DFT results

Crystal; Symmetry; Method; Remark; Result
CsRbTe; #216; WC; -; "volume of the conventional unit cell (Z = 4) 644.3 Å³; volume per atom 53.69 Å³"
HfZrN2; #187; DFT (PBE); -; "unit cell volume 47.63 Å³; number of formula units Z 1; volume per atom 11.91 Å³"
delafossite copper(I) aluminate; #166; PBE+U; -; "cell volume V (hexagonal axes) 124.7 Å³; number of formula units Z 3"
PdIn6Ga2O8; #225; DFT (r2SCAN); -; "unit cell volume (68 atoms) 1003 Å³; volume per atom 14.75 Å³"
Ti2SeS2Te; P3m1; DFT (LDA); -; "conventional cell volume 124.1 Å³; number of formula units Z 1"
L10 NiCu; #123; DFT (r2SCAN); -; unit cell volume (2 atoms) 21.73 Å³
PbGe4SiN8; I-4; DFT (r2SCAN); -; "unit cell volume (Z = 2) 333.4 Å³; volume per atom 11.91 Å³"
LaScNi2Sn2; #164; DFT (r2SCAN); -; "unit-cell volume 125.6 Å³; number of formula units Z 1; volume per atom 20.94 Å³"
Ti8GeSi7; #2; DFT (r2SCAN); -; "volume of the unit cell 476.2 Å³; number of formula units Z 2"
SnSi3O8; P2/m; DFT (LDA); -; volume of the conventional unit cell (12 atoms) 104.3 Å³
SnO2 (stannic oxide); #12; rigid-ion Morse (force field); -; volume of the conventional unit cell (18 atoms) 247.3 Å³
YSc2GaN4; Pmm2; r²SCAN+rVV10; -; volume of the conventional unit cell (8 atoms) 114.9 Å³
LiAuS2; #15; SevenNet-l3i5 (machine-learned potential); doubtful: it relaxed to a cell whose proportions differ from the given one's by over 8%; "conventional cell volume 301.2 Å³; number of formula units Z 4"
Tm4RuPt11; #83; DFT (r2SCAN); -; "cell volume V (Z = 5) 1330 Å³; volume per atom 16.63 Å³"
caesium bismuth bromide perovskite; -; PET-MAD-S 1.6 (machine-learned potential); -; unit cell volume (14 atoms) 553.9 Å³
LiHoF4 (lithium holmium tetrafluoride); #51; r²SCAN+rVV10; -; volume of the unit cell (Z = 2) 138.4 Å³